Computed values

[r2SCAN] LiBiCl4 [P21/c]: unit-cell volume (Z = 4) = 644.2 Å³
[PBE+D3(BJ)] GaS [R-3m]: unit cell volume (hexagonal axes, 12 atoms) = 261.4 Å³
[rev-vdW-DF2] InS [P-1]: unit cell volume = 94.43 Å³, number of formula units Z = 2
[r²SCAN+rVV10] Ca2P2Se6 [P21/c]: conventional cell volume = 509.4 Å³, number of formula units Z = 2
[r²SCAN+rVV10] Rb2Zn2AsP [P-6m2]: volume of the unit cell = 160.3 Å³, number of atoms in the cell = 6
[r2SCAN] KBa2As [P-3m1]: volume of the conventional unit cell (Z = 1) = 236.4 Å³
[PET-OMat-S (machine-learned potential)] Zn4STe3 [P-43m]: unit-cell volume = 216.5 Å³, number of formula units Z = 1
[WC] B2 CoGa [Pm-3m]: volume of the conventional unit cell (2 atoms) = 23.35 Å³
[PET-MAD-S 1.6 (machine-learned potential)] KLa2NbO6 [C2/m]: cell volume (40 atoms) = 629.6 Å³, volume per atom = 15.74 Å³
[r2SCAN] Tb4MgGa6Al6 [Im-3m]: unit cell volume (34 atoms) = 656.9 Å³, volume per atom = 19.32 Å³
[PBEsol] Sn4Ge2S3Te3 [P2/m]: unit-cell volume (12 atoms) = 314.3 Å³, volume per atom = 26.19 Å³
[PET-OMat-S (machine-learned potential)] ZrSn3S7Se [R3m]: cell volume (hexagonal axes) = 893.8 Å³, number of formula units Z = 3, volume per atom = 24.83 Å³
[PBE] CsCl-type CsH [Pm-3m]: unit cell volume (Z = 1) = 56.99 Å³
[LDA] Si4Ge3Sn [P3m1]: volume of the unit cell = 177.4 Å³, number of atoms in the cell = 8
[PBE] Nb2O5 [Pmmn]: cell volume V = 200.2 Å³, number of formula units Z = 2, volume per atom = 14.30 Å³
[r2SCAN] SnGe2Te3 [P4/mmm]: unit cell volume = 343.8 Å³, number of formula units Z = 2, volume per atom = 28.65 Å³
[r²SCAN+rVV10] Pb2US4Br [C2/m]: conventional cell volume = 420.6 Å³, number of formula units Z = 2
[HSE06] RbClF [I4/mmm]: unit-cell volume (Z = 4) = 308.8 Å³
[LDA] LaSiO [R-3m]: conventional cell volume (hexagonal axes) = 347.3 Å³, number of formula units Z = 6
[HSE06] chalcopyrite MgSiP2 [I-42d]: unit cell volume (Z = 4) = 331.8 Å³
[SevenNet-l3i5 (machine-learned potential)] Ta2Ni7 [C2/m]: unit-cell volume = 216.6 Å³, number of atoms in the cell = 18, volume per atom = 12.03 Å³
[r²SCAN+rVV10] W3N2 [R-3m]: volume of the conventional unit cell (hexagonal axes) = 168.2 Å³, number of atoms in the cell = 15, volume per atom = 11.21 Å³
[LDA] PbCd4S5 [I4/mmm]: volume of the conventional unit cell = 410.0 Å³, number of formula units Z = 2
[r²SCAN+U+rVV10] β-TiCl3: volume of the conventional unit cell (8 atoms) = 195.8 Å³